At the DFT-PBE level, KFe2As2 [I4/mmm] (remark: doubtful) shows a cell volume V (Z = 2) of 199.5 Å³. According to r2SCAN+U, KAgMnCl$_{6}$ [I$\bar{4}$, tetragonal] has a unit cell volume of 473.6 Å³ and a number of atoms in the cell of 18. At the r2SCAN+rVV10 level, Au3IrOF4 [P-1] shows a cell volume V of 261.2 Å³ and a number of formula units Z of 2. According to DFT (r2SCAN), Cs3Rb3Zn2HgTe3 [Imm2] has a unit cell volume of 1027 Å³ and a number of formula units Z of 2. According to vdW-DF2, Cd$_{2}$HgS$_{2}$Te [Imm2, orthorhombic] has a cell volume of 384.7 Å³, a number of formula units Z of 2 and a volume per atom of 32.06 Å³. According to r2SCAN+rVV10, Ag$_{4}$ZnS$_{3}$ [P1, triclinic] has a volume of the unit cell of 604.8 Å³ and a number of formula units Z of 4. At the DFT (r2SCAN) level, delta-WN shows a cell volume V (2 atoms) of 20.36 Å³. At the DFT (r2SCAN) level, Zr$_{2}$InSb$_{2}$ [P4/mbm, tetragonal] shows a unit cell volume (Z = 2) of 239.8 Å³. At the EAM (force field) level, omega-phase Ti shows a volume of the unit cell (3 atoms) of 54.32 Å³. At the DFT (r2SCAN) level, LaSn$_{3}$Si$_{3}$ [Cmc2$_{1}$, orthorhombic] shows a cell volume of 679.0 Å³ and a number of atoms in the cell of 28. According to DFT (r2SCAN), MgHfSb [P4/nmm, tetragonal] has a unit cell volume (6 atoms) of 136.3 Å³. At the DFT-PBEsol level, CsVBr$_{6}$ [C2/m, monoclinic] shows a conventional cell volume (Z = 2) of 537.4 Å³. At the DFT (r2SCAN) level, Hf$_{7}$TaNi$_{4}$ [Imma, orthorhombic] shows a unit cell volume of 850.1 Å³ and a number of atoms in the cell of 48. According to DFT (r2SCAN), Na$_{2}$Ba$_{4}$Ca$_{3}$MgB$_{6}$N$_{12}$ [C2/m, monoclinic] has a cell volume V of 839.4 Å³ and a number of formula units Z of 2. According to PET-MAD-S 1.6 (machine-learned potential), Au$_{3}$SnSb$_{2}$ [I4/mmm, tetragonal] has a volume of the conventional unit cell of 281.3 Å³ and a number of formula units Z of 2. According to DFT (r2SCAN), LaFeGe$_{2}$ [P$\bar{1}$, triclinic] has a unit-cell volume of 162.0 Å³ and a number of formula units Z of 2. At the PET-OMat-S (machine-learned potential) level, CrAu3 [Pm-3m] (remark: not the ground state) shows a cell volume of 69.54 Å³ and a number of atoms in the cell of 4. According to SCAN+rVV10, SnGeBi$_{2}$Te$_{5}$ [R3m, rhombohedral] has a cell volume (hexagonal axes, Z = 3) of 874.9 Å³. According to r2SCAN+rVV10, MoSnSSe$_{3}$ [Cm, monoclinic] has a cell volume (Z = 2) of 286.5 Å³ and a volume per atom of 23.88 Å³. At the DFT (r2SCAN) level, NiPt$_{4}$ [I4/m, tetragonal] shows a volume of the conventional unit cell of 145.4 Å³ and a number of atoms in the cell of 10. At the WC level, In$_{3}$Sn [C2/m, monoclinic] shows a unit cell volume (8 atoms) of 210.9 Å³ and a volume per atom of 26.36 Å³. At the DFT-PBE level, Fe$_{4}$Ti$_{4}$Ge$_{5}$Sn$_{2}$ [Fmm2, orthorhombic] shows a volume of the unit cell of 1860 Å³ and a number of atoms in the cell of 120. At the DFT (r2SCAN) level, Y4Mn3Re3Ni2Si8 [I-42m] shows a unit cell volume (40 atoms) of 653.4 Å³ and a volume per atom of 16.34 Å³. At the hybrid DFT (HSE06) level, In$_{4}$AlAs$_{5}$ [Cm, monoclinic] shows a unit cell volume of 543.6 Å³ and a number of formula units Z of 2.